At the r2SCAN+SOC level, electrons as charge carriers in silver aluminum telluride (AgAlTe2) (#122) shows a maximum PF/τ at 300 K with a Seebeck coefficient of at least 100 μV/K in magnitude of 1.5 ×10¹⁰ W/(m K² s).
At the HSE06+SOC level, free holes in barium yttrium oxide (BaY2O4) (#62) shows a peak relaxation-time-normalized power factor at 300 K of 9.8 ×10¹⁰ W/(m K² s) and a peak relaxation-time-normalized power factor at 600 K of 15 ×10¹⁰ W/(m K² s).
At the r2SCAN+SOC level, free holes in ordered Mg0.75Cd0.25Te (#115) shows a peak relaxation-time-normalized power factor at 300 K of 6.8 ×10¹⁰ W/(m K² s), a peak relaxation-time-normalized power factor at 600 K of 16 ×10¹⁰ W/(m K² s) and a peak relaxation-time-normalized power factor at 900 K of 29 ×10¹⁰ W/(m K² s).
At the HSE06+SOC level, electrons as charge carriers in RbC2N7O6 (#2) (remark: The electrons are so heavy that they may hop rather than move in bands, which the calculation assumes) shows a peak relaxation-time-normalized power factor at 300 K of 3.1 ×10¹⁰ W/(m K² s), a peak relaxation-time-normalized power factor at 600 K of 3.4 ×10¹⁰ W/(m K² s) and a peak relaxation-time-normalized power factor at 900 K of 3.7 ×10¹⁰ W/(m K² s).
According to r2SCAN+SOC, electrons as charge carriers in barium zinc oxysulfide (BaZnOS) (#63) has a maximum PF/τ at 600 K with a Seebeck coefficient of at least 100 μV/K in magnitude of 11 ×10¹⁰ W/(m K² s) and a maximum PF/τ at 900 K with a Seebeck coefficient of at least 100 μV/K in magnitude of 24 ×10¹⁰ W/(m K² s).
At the HSE06+SOC level, free holes in Zn2GaO2N (#36) shows a peak relaxation-time-normalized power factor at 300 K of 11 ×10¹⁰ W/(m K² s), a peak relaxation-time-normalized power factor at 600 K of 33 ×10¹⁰ W/(m K² s) and a peak relaxation-time-normalized power factor at 900 K of 50 ×10¹⁰ W/(m K² s).
At the HSE06+SOC level, electrons as charge carriers in magnesium zirconate (MgZrO3) (#161) shows a peak relaxation-time-normalized power factor at 300 K of 36 ×10¹⁰ W/(m K² s), a peak relaxation-time-normalized power factor at 600 K of 61 ×10¹⁰ W/(m K² s) and a peak relaxation-time-normalized power factor at 900 K of 70 ×10¹⁰ W/(m K² s).
According to r2SCAN+SOC, free holes in CZTS (Cu2ZnSnS4) (#111) (remark: The undoped crystal's own electrons and holes change the coefficient by 10 μV/K or more up to 10¹⁸ per cm³ at 300 K, up to 10²⁰ at 600 K and up to 10²⁰ at 900 K, and the second set's often at heavier doping and lower temperature too. Those values, of which some even have their sign reversed, hang on the gap, and on giving electrons and holes the same relaxation time. r2SCAN usually makes a gap too narrow. HSE06 gives these bands a gap of 0.98 eV) has a maximum PF/τ at 300 K with a Seebeck coefficient of at least 100 μV/K in magnitude of 14 ×10¹⁰ W/(m K² s).
At the r2SCAN+SOC level, holes in LiNb3O8 (C2/c) shows a peak relaxation-time-normalized power factor at 300 K of 11 ×10¹⁰ W/(m K² s), a peak relaxation-time-normalized power factor at 600 K of 17 ×10¹⁰ W/(m K² s) and a peak relaxation-time-normalized power factor at 900 K of 18 ×10¹⁰ W/(m K² s).
At the HSE06+SOC level, electrons in ZnSiAsP (Cc) shows a peak relaxation-time-normalized power factor at 300 K of 11 ×10¹⁰ W/(m K² s), a peak relaxation-time-normalized power factor at 600 K of 30 ×10¹⁰ W/(m K² s) and a peak relaxation-time-normalized power factor at 900 K of 58 ×10¹⁰ W/(m K² s).
According to HSE06+SOC, free holes in Pb2PdCl6 (#14) has a peak relaxation-time-normalized power factor at 300 K of 6.8 ×10¹⁰ W/(m K² s), a peak relaxation-time-normalized power factor at 600 K of 11 ×10¹⁰ W/(m K² s) and a peak relaxation-time-normalized power factor at 900 K of 12 ×10¹⁰ W/(m K² s).
According to HSE06+SOC, electrons as charge carriers in ordered Sr0.5Ca0.5S3 (#5) has a maximum PF/τ at 300 K with a Seebeck coefficient of at least 100 μV/K in magnitude of 7.2 ×10¹⁰ W/(m K² s).
At the r2SCAN+SOC level, free holes in BiGaS3 (#40) shows a peak relaxation-time-normalized power factor at 300 K of 14 ×10¹⁰ W/(m K² s), a peak relaxation-time-normalized power factor at 600 K of 26 ×10¹⁰ W/(m K² s) and a peak relaxation-time-normalized power factor at 900 K of 36 ×10¹⁰ W/(m K² s).
At the r2SCAN+SOC level, electrons as charge carriers in NASICON-type PbTi4(PO4)6 (remark: The electrons are so heavy that they may hop rather than move in bands, which the calculation assumes) shows a peak relaxation-time-normalized power factor at 300 K of 3.0 ×10¹⁰ W/(m K² s), a peak relaxation-time-normalized power factor at 600 K of 3.9 ×10¹⁰ W/(m K² s) and a peak relaxation-time-normalized power factor at 900 K of 3.9 ×10¹⁰ W/(m K² s).
At the HSE06+SOC level, free holes in YCuOS (#129) shows a peak relaxation-time-normalized power factor at 300 K of 14 ×10¹⁰ W/(m K² s), a peak relaxation-time-normalized power factor at 600 K of 30 ×10¹⁰ W/(m K² s) and a peak relaxation-time-normalized power factor at 900 K of 44 ×10¹⁰ W/(m K² s).
At the r2SCAN+SOC level, free holes in SrLaAuTe2Se (#63) (remark: The undoped crystal's own electrons and holes change the coefficient by 10 μV/K or more up to 10¹⁸ per cm³ at 900 K, and the second set's often at heavier doping and lower temperature too. Those values hang on the gap, and on giving electrons and holes the same relaxation time. r2SCAN usually makes a gap too narrow) shows a maximum PF/τ at 300 K with a Seebeck coefficient of at least 100 μV/K in magnitude of 4.9 ×10¹⁰ W/(m K² s).
According to HSE06+SOC, free holes in BaTeS3 (#62) has a peak relaxation-time-normalized power factor at 300 K of 13 ×10¹⁰ W/(m K² s), a peak relaxation-time-normalized power factor at 600 K of 26 ×10¹⁰ W/(m K² s) and a peak relaxation-time-normalized power factor at 900 K of 34 ×10¹⁰ W/(m K² s).
According to r2SCAN+SOC, free holes in MgZnSnO4 (#74) has a peak relaxation-time-normalized power factor at 300 K of 22 ×10¹⁰ W/(m K² s), a peak relaxation-time-normalized power factor at 600 K of 44 ×10¹⁰ W/(m K² s) and a peak relaxation-time-normalized power factor at 900 K of 53 ×10¹⁰ W/(m K² s).
According to r2SCAN+SOC, free holes in PtAu2F6 (#14) (remark: The undoped crystal's own electrons and holes change the coefficient by 10 μV/K or more up to 10¹⁹ per cm³ at 600 K and up to 10²⁰ at 900 K, and the second set's often at heavier doping and lower temperature too. Those values hang on the gap, and on giving electrons and holes the same relaxation time. r2SCAN usually makes a gap too narrow. HSE06 gives these bands a gap of 1.52 eV) has a peak relaxation-time-normalized power factor at 300 K of 20 ×10¹⁰ W/(m K² s), a peak relaxation-time-normalized power factor at 600 K of 42 ×10¹⁰ W/(m K² s) and a peak relaxation-time-normalized power factor at 900 K of 54 ×10¹⁰ W/(m K² s).
At the HSE06+SOC level, electrons as charge carriers in ZnBeSe2 (#33) shows a maximum PF/τ at 300 K with a Seebeck coefficient of at least 100 μV/K in magnitude of 17 ×10¹⁰ W/(m K² s).
At the r2SCAN+SOC level, electrons as charge carriers in BiSb3Te3S3 (#8) (remark: The undoped crystal's own electrons and holes change the coefficient by 10 μV/K or more up to 10¹⁹ per cm³ at 600 K and up to 10¹⁹ at 900 K, and the second set's often at heavier doping and lower temperature too. Those values hang on the gap, and on giving electrons and holes the same relaxation time. r2SCAN usually makes a gap too narrow. HSE06 gives these bands a gap of 0.27 eV) shows a peak relaxation-time-normalized power factor at 300 K of 4.1 ×10¹⁰ W/(m K² s), a peak relaxation-time-normalized power factor at 600 K of 15 ×10¹⁰ W/(m K² s) and a peak relaxation-time-normalized power factor at 900 K of 27 ×10¹⁰ W/(m K² s).
At the HSE06 level, electrons in TlPrTe2 (R-3m) shows a peak relaxation-time-normalized power factor at 300 K of 19 ×10¹⁰ W/(m K² s), a peak relaxation-time-normalized power factor at 600 K of 48 ×10¹⁰ W/(m K² s) and a peak relaxation-time-normalized power factor at 900 K of 73 ×10¹⁰ W/(m K² s).
At the r2SCAN+SOC level, holes in C14H28N2O12Zn (P-1) (remark: The holes are so heavy that they may hop rather than move in bands, which the calculation assumes) shows a peak relaxation-time-normalized power factor at 300 K of 7.3 ×10¹⁰ W/(m K² s).
At the HSE06+SOC level, electrons as charge carriers in Zn2MoO4(TeO3) (#4) shows a peak relaxation-time-normalized power factor at 300 K of 5.7 ×10¹⁰ W/(m K² s), a peak relaxation-time-normalized power factor at 600 K of 11 ×10¹⁰ W/(m K² s) and a peak relaxation-time-normalized power factor at 900 K of 12 ×10¹⁰ W/(m K² s).